compound	symmetry	theory	result
trigonal Ga4B2As5Sb	P3m1, No. 156	BEEF-vdW	unit cell volume (Z = 1) 260.1 Å³
monoclinic TiSn3S4Te3Se	Cm, No. 8	PET-OMAD-S (machine-learned potential)	conventional cell volume 622.1 Å³; number of formula units Z 2